DFT results

- Zr2NbSn (space group P4/mmm): r2SCAN E_f -0.33 eV per atom
- Ba3As2P (space group P-62m): r2SCAN single-crystal elastic constant C33 61.16 GPa, single-crystal elastic constant C44 23.34 GPa, ν_VRH 0.285, isotropic aggregate VP 3.662 km s⁻¹, S-wave velocity of the polycrystalline material 2.009 km s⁻¹, Debye temperature from elastic constants 203.2 K
- cubic Rb2TeI6: r2SCAN+rVV10 shear modulus 7 GPa, Young modulus 18 GPa
- Ti5As3 (space group #62): r2SCAN Ti 3d contribution to N(EF) in states per eV per Ti atom 1.03, As 4s contribution to N(EF) in states per eV per As atom 0.006, As 4p contribution to N(EF) in states per eV per As atom 0.088
- Fe2Al9 (space group P21/c): r2SCAN volume magnetization μ0M 0.062 T, DOS spin polarization at EF -18 %
- Y5AsSe5 (space group C2/m): r2SCAN+rVV10 4d orbital population per Y atom (occupied states) 2.0, 4s orbital population per As atom (occupied states) 1.5, centroid of the occupied As 4s PDOS (EF = 0) -11.59 eV, 4p orbital population per As atom (occupied states) 4.0, centroid of the occupied As 4p PDOS (EF = 0) -3.43 eV, 4p orbital population per Se atom (occupied states) 4.7
- BeH2 (space group #122): optB86b-vdW calculated band-gap energy 4.57 eV
- LaAsO3 (space group #11), p-type carriers: r2SCAN with spin–orbit coupling maximum PF/τ at 300 K 11 ×10¹⁰ W/(m K² s), maximum PF/τ at 600 K 30 ×10¹⁰ W/(m K² s), maximum PF/τ at 900 K 45 ×10¹⁰ W/(m K² s)
- TiMnCa2O6 (space group #14), 600 K: r2SCAN+U lattice contribution to the thermal conductivity 3.9 W/m·K, isotopically pure lattice thermal conductivity 3.9 W/m·K, κL at 100 nm grain size 3.4 W/m·K, thermal diffusivity α (lattice only) 1.1 mm²/s, isochoric heat capacity Cv 3.59 MJ/(m³ K), heat-capacity-weighted mean anharmonic linewidth relative to frequency (%) 4.7
- CaW2Si2C (space group P4/mmm): r2SCAN DOS(EF) (with SOC) 0.41 per eV per atom, cohesive energy Ec including the spin-orbit interaction 5.94 eV per atom
- Mn2CoSe4 (space group #12): r2SCAN bulk resistivity times mean free path along the axis where the product is largest 27.6 ×10⁻¹⁶ Ω m², spin polarization of the current 100 %
- ZrNb2Co (space group P21/m): r2SCAN bulk resistivity times mean free path along the axis where the product is largest 21.8 ×10⁻¹⁶ Ω m²
- VTiCrSe4 (space group #8): r2SCAN bulk modulus K 65 GPa
- C11H9FN2O3 (space group P-1): HSE06 calculated minimum direct band gap 4.42 eV, bandgap calculated with spin–orbit coupling (SOC) 4.42 eV
- Hg3BeTe4 (space group P-43m), at 300 K: r2SCAN+rVV10 50% quantile of the κL-weighted phonon frequency distribution for a 100 nm grain size 26 cm^-1, 90% quantile of the κL-weighted phonon frequency distribution for a 100 nm grain size 61 cm^-1
- AgKSe (space group #129): HSE06 with spin–orbit coupling intrinsic a-axis conductivity per unit relaxation time (σa/τ) at T = 900 K 0.0017 ×10¹⁸ per Ω m s, undoped electrical conductivity over relaxation time along the c axis at 900 K 0.0012 ×10¹⁸ per Ω m s